At the r2SCAN+rVV10 level, Cs$_2$(C$_6$HO$_4$Cl$_2$)$_2$(C$_6$H$_2$O$_4$Cl$_2$)·6H$_2$O (P-1) shows an electron density of states mass of 13 m_e, an effective density of conduction states at 300 K of 1.1e+21 per cm³, a distance to the next conduction band of 0.06 eV, a hole mass of 4.3 m_e, a hole density of states mass of 6.0 m_e and an effective density of valence states at 300 K of 3.7e+20 per cm³.
According to r2SCAN meta-GGA, Ca$_2$CuGa$_6$ (P-3m1) has a colour CIELAB (L*) of 85, a colour CIELAB (a*) of 1, a colour CIELAB (b*) of 3 and a colour CIELAB (C*) of 3.
At the HISS level, SrMg$_2$H$_6$ (P-31m) ((11-20)-plane biaxial strain: -2.25%, cell clamped out of plane) shows a computed band gap of 4.4 eV.
At the r2SCAN meta-GGA level, Y$_2$Ni$_2$Sn (Immm) shows a permittivity at 633 nm (ε1) of -0.45 and a permittivity at 633 nm (ε2) of 19.
At the r2SCAN meta-GGA level, the (110) face of PuTe (Fm-3m) (6.5-Å-thick slab) shows a work function of 2.8 eV.
According to r2SCAN meta-GGA, Pd$_3$ZnAl$_2$ (P4/mmm) has a permittivity at 633 nm (ε1) of -9.3 and a permittivity at 633 nm (ε2) of 3.1.
According to HSE06 + SOC, hole transport in Al$_4$TiO$_8$ (C2/m) (remark: The holes are so heavy that they may hop rather than move in bands, which the calculation assumes) has a highest power factor over relaxation time (300 K) of 11 ×10¹⁰ W/(m K² s), a highest power factor over relaxation time (600 K) of 19 ×10¹⁰ W/(m K² s) and a highest power factor over relaxation time (900 K) of 26 ×10¹⁰ W/(m K² s).
At the N12 level, Pb$_3$SnS$_4$ (C2/c) shows a volume of 26 Å³ per atom.
At the r2SCAN+rVV10 level, amorphous Si72B28 oxynitride with 51% N (remark: a learned potential made the glass) shows a longitudinal speed of sound of 8.06 km/s and a transverse speed of sound of 4.57 km/s.
At the r2SCAN meta-GGA level, Cs$_2$AgAuTe$_2$ (P-6m2) (remark: without LO-TO splitting) shows a top optical phonon of 136 cm⁻¹.
At the r2SCAN+rVV10 level, C$_{26}$H$_{28}$Cl$_2$CuN$_4$O$_8$ (P-1) shows a quadrupole coupling size (Cl) of 25.6 MHz and a highest NQR line (Cl) of 12.9 MHz.
At the r2SCAN meta-GGA level, Fe$_7$Rh (Im-3m) shows a largest atomic moment of 2.95 μB, a magnetisation of 2.40 T, a size of the spin polarisation at Fermi level of 69 % and a lead of parallel spins over the best other order of 176 meV per magnetic atom.
According to r2SCAN meta-GGA, Ni$_6$PdPt$_5$ (Immm) has a states at the Fermi level of 1.06 per eV per atom.
At the r2SCAN meta-GGA level, AuSn2Sb (R3m) shows a computed band gap of 0.0 eV.
According to r2SCAN+rVV10, C$_9$H$_{10}$N$_4$S$_2$ (P-1) has a bulk modulus of 11 GPa.
At the rVV10 level, Bi substituting for Se (next to 2 Pt and 1 Sn) in SnPtSe4 (C2/m) (1 in 24) shows a computed gap between filled and empty levels of 0.000 eV.